First-principles data

At the HISS level, Sn6AuCo in R-3 shows a unit-cell volume (hexagonal axes, 24 atoms) of 564.8 Å³.
According to r²SCAN+rVV10, Hg2As2O3 in I213 has a unit cell volume of 594.4 Å³ and a number of formula units Z of 4.
At the r²SCAN+rVV10 level, PuCs3Br7 in Cm shows a volume of the unit cell (Z = 2) of 902.4 Å³.
At the PBE level, rock-salt MgS in Fm-3m shows a volume of the conventional unit cell of 145.8 Å³, a number of atoms in the cell of 8 and a volume per atom of 18.22 Å³.
According to PBE, LiYHf2O6 in P4/mmm has a cell volume of 133.8 Å³ and a number of atoms in the cell of 10.
At the r²SCAN level, M'-TaDyO4 (remark: not the ground state) shows a volume of the conventional unit cell (Z = 2) of 148.1 Å³ and a volume per atom of 12.34 Å³.
According to PET-OMat-S (machine-learned potential), Sn2Co2CuAg3 in Amm2 has a unit cell volume of 264.3 Å³ and a number of formula units Z of 2.
According to MACE-MPA-0 (machine-learned potential), Ru2BiNaO6 in P4mm has a unit-cell volume of 127.5 Å³, a number of formula units Z of 1 and a volume per atom of 12.75 Å³.
At the HSE06 level, In5N2PAs2 in R3m shows a conventional cell volume (hexagonal axes) of 667.9 Å³ and a number of atoms in the cell of 30.
According to r²SCAN+rVV10, YPd2P2 in I4/mmm has a unit cell volume of 162.9 Å³ and a number of formula units Z of 2.
At the r²SCAN+rVV10 level, chalcopyrite CdSiP2 shows a conventional cell volume (Z = 4) of 336.8 Å³.
At the r²SCAN+U level, FeCrO3 in R3c shows a volume of the unit cell (hexagonal axes, Z = 6) of 297.6 Å³.
According to PBE+D3(BJ), MoO3 in Ama2 has a unit cell volume (Z = 4) of 248.5 Å³ and a volume per atom of 15.53 Å³.
At the PET-OMAD-S (machine-learned potential) level, GaPtNb in F-43m shows a unit-cell volume of 216.3 Å³ and a number of formula units Z of 4.
At the PBE level, GdCsS2 in R-3m shows a cell volume (hexagonal axes) of 361.7 Å³ and a number of atoms in the cell of 12.
According to r²SCAN+rVV10, Hg4Te2SeS in I-42m has a conventional cell volume of 494.1 Å³ and a number of atoms in the cell of 16.